DFT results

We ran r²SCAN+rVV10 on H6HfNa2O6 (R-3, No. 148) and found that its conventional cell volume (hexagonal axes, Z = 3) is 423.9 Å³ and its volume per atom is 9.420 Å³.
When AlKSe2 (I-42d, No. 122) is calculated with vdW-DF3-opt1, the conventional cell volume is 443.3 Å³, the number of atoms in the cell is 16 and the volume per atom is 27.71 Å³.
When AgAuI4 (C2/c) is calculated with r²SCAN+rVV10, the conventional cell volume (Z = 4) is 806.4 Å³.
When Al2Cl5F (I4/mmm) is calculated with PBEsol, the conventional cell volume is 356.0 Å³ and the number of formula units Z is 2.